Calculated properties

According to r2SCAN+rVV10, Cs3Br2F (Cmcm) has an average partial charge on cesium by Bader partitioning of 0.85 e, an average partial charge on bromine by Bader partitioning of -0.83 e and an average partial charge on fluorine by Bader partitioning of -0.88 e.
At the r2SCAN meta-GGA level, NbIrZn2 (F-43m) shows an E_f of -0.36 eV per atom.
At the HSE06 hybrid DFT level, interstitial N in orthorhombic MgSiN2 (Pna21) shows a (+/2+) defect level above the top of the valence band of 0.69 eV, a (+/2+) defect level below the bottom of the conduction band of 4.84 eV, a (0/+) defect level above the top of the valence band of 1.52 eV, a (0/+) defect level below the bottom of the conduction band of 4.01 eV, a (-/0) defect level above the top of the valence band of 2.44 eV and a (-/0) defect level below the bottom of the conduction band of 3.09 eV.
According to r2SCAN meta-GGA, Zr6AuBi2 (P-62m) has a DOS(EF) (with SOC) of 0.62 per eV per atom.
According to r2SCAN meta-GGA, Sc4CoAs (Pnma) has a mean atomic volume of 19.4 Å³ per atom.
According to r2SCAN meta-GGA, dilute-limit Ir incorporation in Nb3Cr3N (Fd-3m) (remark: it replaces Cr) has a heat of solution ΔH_sol at the solubility limit of 0.49 eV and a change in volume on solute incorporation of 5.7 Å³ per solute atom.
At the r2SCAN+rVV10 level, Tl2AgNbSe4 (Fddd) shows a mean atomic volume of 29.0 Å³ per atom.
At the r2SCAN meta-GGA level, K2AgIn3F12 (R-3m) shows a mean atomic volume of 17.4 Å³ per atom.
According to r2SCAN with HSE06 band edges, the C_N defect in ThNF (R-3m) has an unpaired electron count at charge +1 of 2, an unpaired electron count at charge 0 of 1 and an unpaired electron count at charge -1 of 0.00.
At the AM05 level, TiWRu4Al2 (P4/mmm) shows an electronic density of states near the Fermi level (within about 0.2 eV) of 0.100 states/eV per atom.
At the HSE06 hybrid DFT level, Ca3BiMn4O12 (Pm) shows a largest sphere-integrated Mn moment magnitude of 2.90 μ_B.
At the r2SCAN and r2SCAN+rVV10 level, AlAsS4 (I222) (remark: signs depend on the cell's orientation) shows a lattice contribution to the linear electro-optic coefficient r41 of -0.13 pm/V, a lattice contribution to the linear electro-optic coefficient r52 of -0.39 pm/V and a lattice contribution to the linear electro-optic coefficient r63 of -0.10 pm/V.